Calculated properties

[a model fitted to full electron-phonon transport (PBEsol, on bands fitted to HSE06's)] rhombohedral Al4C3, carriers: electrons: peak directionally averaged thermoelectric power factor for electrons, predicted by a model fit to full matrix elements = 51 μW/(cm K²)
[r²SCAN+rVV10] O4 Sb1 Sc1 in Cmmm: atomic volume = 11.8 Å3/atom
[WC] Ag1 Ba1 C2 in P4/mmm (remark: doubtful): avg. Fermi velocity v_F = 2.477 10⁵ m/s
[r2SCAN] Fe1 Rh1 Sc2 in P4/mmm: L* value = 76, redness (a*) = -4, b* = 6, chroma C* = 7
[r²SCAN + SOC] Al2 H2 Sr1 in P-3m1 (remark: The undoped crystal's own electrons and holes change the coefficient by 10 μV/K or more up to 10²⁰ per cm³ at 300 K, up to 10²⁰ at 600 K and up to 10²⁰ at 900 K, and the second set's often at heavier doping and lower temperature too. Those values, of which some even have their sign reversed, hang on the overlap, and on giving electrons and holes the same relaxation time. r2SCAN can close a real gap. HSE06 gives these bands no gap): a-axis electrical conductivity per relaxation time σ/τ of the undoped material at 300 K = 46 ×10¹⁸ per Ω m s, a-axis electrical conductivity per relaxation time σ/τ of the undoped material at 600 K = 49 ×10¹⁸ per Ω m s, a-axis electrical conductivity per relaxation time σ/τ of the undoped material at 900 K = 53 ×10¹⁸ per Ω m s, intrinsic electrical conductivity in the c direction divided by the relaxation time at 300 K = 29 ×10¹⁸ per Ω m s, intrinsic electrical conductivity in the c direction divided by the relaxation time at 600 K = 30 ×10¹⁸ per Ω m s, intrinsic electrical conductivity in the c direction divided by the relaxation time at 900 K = 33 ×10¹⁸ per Ω m s
[r2SCAN] (1 1 0) Co6 Fe1 Ni2 surface in Immm, 9.3 Å film: net magnetic moment μ = 1.75 μB/atom
[r²SCAN+U] V6O11 in P-1: lowest zone-centre optical mode frequency = 122 cm-1
[r²SCAN+rVV10] (1 1 1) Se2 Te1 surface in C2/m, top layer half a layer of Se2 Te1, then Se2 Te1, from the bulk band edges: surface IP = 5.03 eV